DFT results

Task: estimate the PET-OMat-S (machine-learned potential) result for monoclinic Pt2TiZn2 [C2/m].
Answer: conventional cell volume 150.3 Å³ and number of formula units Z 2

Q: What does MACE-MPA-0 (machine-learned potential) give for Ti [Im-3m]?
A: The conventional cell volume is 33.98 Å³ and the number of atoms in the cell is 2.

Task: estimate the DFT-r2SCAN result for orthorhombic GeMn2Rh3 [Cmmm].
Answer: conventional cell volume (Z = 4) 334.2 Å³ and volume per atom 13.92 Å³

Q: What does DFT-r2SCAN give for rhombohedral Au2C2Ta2V [R-3m]?
A: The conventional cell volume (hexagonal axes) is 283.5 Å³ and the number of formula units Z is 3.